Computed values

## Y$_{2}$AlGe$_{2}$ (yttrium aluminum germanide) [Immm, #71]
r²SCAN results
real part of the dielectric constant at a wavelength of 633 nm: 3.9
imaginary part of the relative permittivity at 633 nm: 17

## Ru2ZnGa2 [P4/mbm]
r²SCAN results
real part of the dielectric constant at a wavelength of 633 nm: 0.97
imaginary part of the relative permittivity at 633 nm: 18

## Ba2SrCaAu [P4/mmm]
r²SCAN results
real part of the dielectric constant at a wavelength of 633 nm: -7.4
imaginary part of the relative permittivity at 633 nm: 5.5

## CaPd4Zn2 [Fmmm]
r²SCAN results
real part of the dielectric constant at a wavelength of 633 nm: -6.1
imaginary part of the relative permittivity at 633 nm: 18

## intermetallic SrYPd$_{2}$Ga$_{2}$ [P$\bar{3}$m1, #164]
r²SCAN results
real part of the dielectric constant at a wavelength of 633 nm: -6.1
imaginary part of the relative permittivity at 633 nm: 8.0

## intermetallic Zn$_{2}$In$_{2}$Sn [P2/m, #10]
r²SCAN results
real part of the dielectric constant at a wavelength of 633 nm: -40
imaginary part of the relative permittivity at 633 nm: 21

## intermetallic Y$_{3}$Sc [Pmm2, #25]
r²SCAN results
real part of the dielectric constant at a wavelength of 633 nm: -0.19
imaginary part of the relative permittivity at 633 nm: 20

## intermetallic VWMo$_{6}$ [P4/mmm, #123]
r²SCAN results
real part of the dielectric constant at a wavelength of 633 nm: -2.3
imaginary part of the relative permittivity at 633 nm: 29

## YHfAl4 [F-43m]
r²SCAN results
real part of the dielectric constant at a wavelength of 633 nm: 9.0
imaginary part of the relative permittivity at 633 nm: 37

## intermetallic Ba$_{3}$Pd$_{2}$Ag$_{7}$ [R$\bar{3}$m, #166]
r²SCAN results
real part of the dielectric constant at a wavelength of 633 nm: -5.1
imaginary part of the relative permittivity at 633 nm: 11

## GdIr$_{3}$B$_{2}$ (gadolinium iridium boride) [P6/mmm, #191]
r²SCAN results
real part of the dielectric constant at a wavelength of 633 nm: 8.3
imaginary part of the relative permittivity at 633 nm: 20

## C1 La4 S2 Se1 [P2/m, #10]
r²SCAN+rVV10 results
real part of the dielectric constant at a wavelength of 633 nm: 1.3
imaginary part of the relative permittivity at 633 nm: 3.9

## intermetallic La$_{2}$NiCu [Amm2, #38]
r²SCAN results
real part of the dielectric constant at a wavelength of 633 nm: -5.3
imaginary part of the relative permittivity at 633 nm: 19

## intermetallic La$_{2}$AgGa [P4/mmm, #123]
r²SCAN results
real part of the dielectric constant at a wavelength of 633 nm: -7.5
imaginary part of the relative permittivity at 633 nm: 21

## intermetallic Sc$_{3}$RhGa$_{2}$ [P4/mmm, #123]
r²SCAN results
real part of the dielectric constant at a wavelength of 633 nm: -1.6
imaginary part of the relative permittivity at 633 nm: 23

## CaHfAs$_{2}$ (calcium hafnium arsenide) [R$\bar{3}$m, #166]
r²SCAN results
real part of the dielectric constant at a wavelength of 633 nm: 4.9
imaginary part of the relative permittivity at 633 nm: 17

## Sc6Ru7Ga16 [Fm-3m]
r²SCAN results
real part of the dielectric constant at a wavelength of 633 nm: -1.0
imaginary part of the relative permittivity at 633 nm: 18

## Y3Pt5 [Cmcm]
r²SCAN results
real part of the dielectric constant at a wavelength of 633 nm: -0.82
imaginary part of the relative permittivity at 633 nm: 25

## Ca$_{2}$CuAuAs$_{2}$ (calcium copper gold arsenide) [P$\bar{6}$m2, #187]
r²SCAN results
real part of the dielectric constant at a wavelength of 633 nm: 25
imaginary part of the relative permittivity at 633 nm: 14

## Zr$_{3}$NbSn$_{2}$C$_{2}$ (zirconium niobium tin carbide) [P3m1, #156]
r²SCAN results
real part of the dielectric constant at a wavelength of 633 nm: 4.4
imaginary part of the relative permittivity at 633 nm: 16

## intermetallic Mg$_{2}$AgIn [I4/mmm, #139]
r²SCAN results
real part of the dielectric constant at a wavelength of 633 nm: -24
imaginary part of the relative permittivity at 633 nm: 23

## dicalcium nitride (Ca$_{2}$N) [P$\bar{3}$m1, #164]
r²SCAN+rVV10 results
real part of the dielectric constant at a wavelength of 633 nm: 5.6
imaginary part of the relative permittivity at 633 nm: 1.4

## intermetallic Ta$_{4}$Rh$_{3}$Pd$_{9}$ [P$\bar{6}$m2, #187]
r²SCAN results
real part of the dielectric constant at a wavelength of 633 nm: 20
imaginary part of the relative permittivity at 633 nm: 35

## MgAg2ZnAl [P3m1]
r²SCAN results
real part of the dielectric constant at a wavelength of 633 nm: 8.2
imaginary part of the relative permittivity at 633 nm: 16